DFT results

compound	space group	system	functional	result
K₂Sn(OH)₆	R-3	at T = 300 K	DFT (r2SCAN)	upper cut-off frequency enclosing 50% of the integrated spectral thermal conductivity κ(ω) for 100 nm grains 58 1/cm; upper cut-off frequency enclosing 90% of the integrated spectral thermal conductivity κ(ω) for 100 nm grains 162 1/cm
AgCuF₆	P312	at T = 600 K	DFT (r2SCAN)	upper cut-off frequency enclosing 50% of the integrated spectral thermal conductivity κ(ω) for 100 nm grains 74 1/cm; upper cut-off frequency enclosing 90% of the integrated spectral thermal conductivity κ(ω) for 100 nm grains 150 1/cm
Ba2FeSbO6	Fm-3m	at 300 K	r2SCAN+U	upper cut-off frequency enclosing 50% of the integrated spectral thermal conductivity κ(ω) for 100 nm grains 94 1/cm; upper cut-off frequency enclosing 90% of the integrated spectral thermal conductivity κ(ω) for 100 nm grains 276 1/cm
CrCl₂	Pnnm	at T = 300 K	r2SCAN+U	upper cut-off frequency enclosing 50% of the integrated spectral thermal conductivity κ(ω) for 100 nm grains 82 1/cm; upper cut-off frequency enclosing 90% of the integrated spectral thermal conductivity κ(ω) for 100 nm grains 163 1/cm
CaMg₂Sb₂	P-3m1	at T = 300 K	r2SCAN+rVV10	upper cut-off frequency enclosing 50% of the integrated spectral thermal conductivity κ(ω) for 100 nm grains 64 1/cm; upper cut-off frequency enclosing 90% of the integrated spectral thermal conductivity κ(ω) for 100 nm grains 110 1/cm
CaZn₂F₆	P-31m	at T = 300 K	DFT (r2SCAN)	upper cut-off frequency enclosing 50% of the integrated spectral thermal conductivity κ(ω) for 100 nm grains 77 1/cm; upper cut-off frequency enclosing 90% of the integrated spectral thermal conductivity κ(ω) for 100 nm grains 215 1/cm
Ba₄Au₂AsP	P2/m	at T = 300 K	r2SCAN+rVV10	upper cut-off frequency enclosing 50% of the integrated spectral thermal conductivity κ(ω) for 100 nm grains 34 1/cm; upper cut-off frequency enclosing 90% of the integrated spectral thermal conductivity κ(ω) for 100 nm grains 81 1/cm
RbZnBe₃F₉	P-6c2	at T = 300 K	DFT (r2SCAN)	upper cut-off frequency enclosing 90% of the integrated spectral thermal conductivity κ(ω) for 100 nm grains 378 1/cm
YSc(AsO₄)₂	I-4m2	at T = 300 K	DFT (r2SCAN)	upper cut-off frequency enclosing 50% of the integrated spectral thermal conductivity κ(ω) for 100 nm grains 93 1/cm; upper cut-off frequency enclosing 90% of the integrated spectral thermal conductivity κ(ω) for 100 nm grains 242 1/cm
SrAl2O4	P63	at 600 K	DFT (r2SCAN)	upper cut-off frequency enclosing 50% of the integrated spectral thermal conductivity κ(ω) for 100 nm grains 122 1/cm; upper cut-off frequency enclosing 90% of the integrated spectral thermal conductivity κ(ω) for 100 nm grains 604 1/cm
YCrIrO₆	P-31c	at T = 300 K	r2SCAN+U	upper cut-off frequency enclosing 50% of the integrated spectral thermal conductivity κ(ω) for 100 nm grains 80 1/cm; upper cut-off frequency enclosing 90% of the integrated spectral thermal conductivity κ(ω) for 100 nm grains 195 1/cm
MgHgZn₂Se₄	I-42m	at T = 300 K	r2SCAN+rVV10	upper cut-off frequency enclosing 50% of the integrated spectral thermal conductivity κ(ω) for 100 nm grains 56 1/cm; upper cut-off frequency enclosing 90% of the integrated spectral thermal conductivity κ(ω) for 100 nm grains 113 1/cm
K₂ZnSi₂O₆	C222₁	at T = 300 K	DFT (r2SCAN)	upper cut-off frequency enclosing 50% of the integrated spectral thermal conductivity κ(ω) for 100 nm grains 75 1/cm; upper cut-off frequency enclosing 90% of the integrated spectral thermal conductivity κ(ω) for 100 nm grains 438 1/cm
Mo2O3	R-3c	at 300 K	r2SCAN+U	upper cut-off frequency enclosing 50% of the integrated spectral thermal conductivity κ(ω) for 100 nm grains 104 1/cm; upper cut-off frequency enclosing 90% of the integrated spectral thermal conductivity κ(ω) for 100 nm grains 216 1/cm
Zn₃CrN₄	Pmn2₁	at T = 600 K	DFT (r2SCAN)	upper cut-off frequency enclosing 50% of the integrated spectral thermal conductivity κ(ω) for 100 nm grains 79 1/cm; upper cut-off frequency enclosing 90% of the integrated spectral thermal conductivity κ(ω) for 100 nm grains 173 1/cm
parsonsite (Pb₂UO₂(PO₄)₂)	-	at T = 300 K	DFT (r2SCAN)	upper cut-off frequency enclosing 50% of the integrated spectral thermal conductivity κ(ω) for 100 nm grains 38 1/cm; upper cut-off frequency enclosing 90% of the integrated spectral thermal conductivity κ(ω) for 100 nm grains 302 1/cm